First-principles data

[PBE0] triclinic Ba2Sc2B4O11 (P-1, No. 2): magnetic moment per formula unit = 0.00 μB
[r²SCAN] cubic actinium dihydride (Fm-3m, No. 225): magnetic moment per formula unit = 0.00 μB